- cubic TiN (100) on a cubic KI (100) substrate: r²SCAN+rVV10 (remark: this method failed a lab check: work of separation) interface separation energy 0.349 J m-2
- hexagonal WC (10-11) on a cubic Cu (111) substrate, lattice match 3: r²SCAN+rVV10 interface separation energy 3.54 J m-2, shortest nearest-neighbour distance across the interface 2.15 Å, CPD -0.761 eV
- cubic AlP (110) on a monoclinic Lu2WO6 (001) substrate: r²SCAN+rVV10 interface separation energy 2.05 J m-2, shortest nearest-neighbour distance across the interface 1.77 Å, interface dipole potential step ΔV 1.24 eV
- Pt(111) on ThO2(110) (fluorite structure): r²SCAN+rVV10 (remark: this method failed a lab check: a work of adhesion's change between two substrates) work of interfacial separation per unit area 1.35 J m-2, work of adhesion (capped at twice the metal surface energy) 1.35 J m-2, Young contact angle θY 111 degrees
- R3m RbIO3(11-20) on Fm-3m BaSe(100): r²SCAN+rVV10 interface separation energy 0.443 J m-2, shortest nearest-neighbour distance across the interface 2.64 Å, interface dipole potential step ΔV 0.0111 eV
- orthorhombic InPO4 (011) on a cubic BN (110) substrate: r²SCAN+rVV10 interface separation energy 0.815 J m-2, shortest nearest-neighbour distance across the interface 1.49 Å, interface dipole potential step ΔV -0.0528 eV
- trigonal Ti2O (10-10) on a tetragonal NiF2 (100) substrate: r²SCAN+rVV10 (remark: this method failed a lab check: work of separation) interface separation energy 2.39 J m-2
- Pm-3n Mo3Ga(110) on Pbcn AlTaO4(010): r²SCAN+rVV10 (remark: this method failed a lab check: work of separation) interface separation energy 1.83 J m-2
- cubic HfO2 (111) on a triclinic In4Sn3O12 (01-1) substrate: r²SCAN+rVV10 interface separation energy 2.45 J m-2, shortest nearest-neighbour distance across the interface 2.04 Å, interface dipole potential step ΔV 0.128 eV
- V-terminated SrVO3 (001) (cubic perovskite type) covered by Pd (111): r²SCAN+rVV10 work of interfacial separation per unit area 1.51 J m-2, work of adhesion (capped at twice the metal surface energy) 1.51 J m-2, Young contact angle θY 101 degrees, film–substrate separation 2.29 Å
- hexagonal Pd2Si (11-21) on a trigonal Ag2F (01-11) substrate: r²SCAN+rVV10 interface separation energy 1.80 J m-2, shortest nearest-neighbour distance across the interface 1.71 Å, CPD 0.333 eV
- tetragonal TiSb2 (101) on a cubic Ca (111) substrate, lattice match 4: r²SCAN+rVV10 interface separation energy 2.06 J m-2, shortest nearest-neighbour distance across the interface 2.96 Å, CPD 1.24 eV
- Ti-terminated Ti5Si3 (10−11) (Mn5Si3 type) covered by Ti (0001): r²SCAN+rVV10 work of interfacial separation per unit area 4.07 J m-2, work of adhesion (capped at twice the metal surface energy) 4.07 J m-2, Young contact angle θY 46 degrees, film–substrate separation 1.77 Å
- I-42d CuGaSe2(110) on I-42d ZnGeAs2(110): r²SCAN+rVV10 interface separation energy 1.38 J m-2, shortest nearest-neighbour distance across the interface 2.34 Å, interface dipole potential step ΔV 0.00834 eV
- Pm-3m KMgH3(110) on I-42d AgAlSe2(101): r²SCAN+rVV10 interface separation energy 0.807 J m-2, shortest nearest-neighbour distance across the interface 1.68 Å, interface dipole potential step ΔV -1.59 eV
- orthorhombic MgSiN2 (100) on a cubic SrTiO3 (110) substrate: r²SCAN+rVV10 interface separation energy 1.97 J m-2, shortest nearest-neighbour distance across the interface 1.66 Å, interface dipole potential step ΔV 0.61 eV
- cubic SiC2N4 (100) on a cubic CdTe (100) substrate, lattice match 2: r²SCAN+rVV10 interface separation energy 1.33 J m-2, shortest nearest-neighbour distance across the interface 2.33 Å, interface dipole potential step ΔV 0.833 eV
- cubic BeS (110) on an orthorhombic ScAlN2 (110) [wurtzite (10-10)] substrate: r²SCAN+rVV10 interface separation energy 2.34 J m-2, shortest nearest-neighbour distance across the interface 1.66 Å, interface dipole potential step ΔV 2.32 eV
- cubic NaBr (100) on a tetragonal AlInP2 (100) [zincblende (110)] substrate: r²SCAN+rVV10 interface separation energy 0.240 J m-2, shortest nearest-neighbour distance across the interface 2.59 Å, interface dipole potential step ΔV -0.885 eV
- cubic Ag (100) on an orthorhombic RuGa2 (111) substrate: r²SCAN+rVV10 (remark: this method failed a lab check: work of separation) interface separation energy 2.11 J m-2
- tetragonal Zr9S2 (110) on a cubic NiSi2 (110) substrate: r²SCAN+rVV10 interface separation energy 3.77 J m-2, shortest nearest-neighbour distance across the interface 2.55 Å, CPD -1.29 eV
- orthorhombic BiTaO4 (010) on a cubic BeS (110) substrate: r²SCAN+rVV10 interface separation energy 0.246 J m-2, shortest nearest-neighbour distance across the interface 3.34 Å, interface dipole potential step ΔV -0.274 eV
- cubic InSb (110) on a tetragonal HfO2 (101) substrate: r²SCAN+rVV10 interface separation energy 0.580 J m-2, shortest nearest-neighbour distance across the interface 2.20 Å, interface dipole potential step ΔV 0.0284 eV
- orthorhombic Ag3Sn (001) on a trigonal Sm2O2S (01-11) substrate: r²SCAN+rVV10 (remark: this method failed a lab check: work of separation) interface separation energy 0.70 J m-2
- Pmmn TaNi3(100) on C2/m AlWO4(20-1): r²SCAN+rVV10 (remark: this method failed a lab check: work of separation) interface separation energy 1.61 J m-2
- cubic Ir2P (111) on a cubic Cu (111) substrate: r²SCAN+rVV10 interface separation energy 3.18 J m-2, shortest nearest-neighbour distance across the interface 2.44 Å, CPD 0.0690 eV
- orthorhombic Sr2SnS4 (100) on a tetragonal ZrO2 (100) substrate: r²SCAN+rVV10 interface separation energy 0.88 J m-2, shortest nearest-neighbour distance across the interface 2.43 Å, interface dipole potential step ΔV -0.46 eV
- trigonal ZrSe2 (0001) on an orthorhombic Sr2GeSe4 (010) substrate: r²SCAN+rVV10 interface separation energy 0.30 J m-2, shortest nearest-neighbour distance across the interface 3.18 Å, interface dipole potential step ΔV 0.69 eV
- Fmmm Rb2P3(011) on P4/nmm Bi2OS2(001): r²SCAN+rVV10 interface separation energy 0.35 J m-2, shortest nearest-neighbour distance across the interface 3.14 Å
- Fm-3m Th(110) on P4/nmm LaCuOSe(100): r²SCAN+rVV10 (remark: this method failed a lab check: work of separation) interface separation energy 1.80 J m-2
- C2/m SrBi2O4(100) on P42/mnm TiO2(110): r²SCAN+rVV10 interface separation energy 0.64 J m-2, shortest nearest-neighbour distance across the interface 1.75 Å, interface dipole potential step ΔV -2.16 eV
- P63/mmc Ru(10-11) on P6/mmm YCo5(10-10): r²SCAN+rVV10 interface separation energy 4.67 J m-2, shortest nearest-neighbour distance across the interface 2.27 Å, CPD 0.21 eV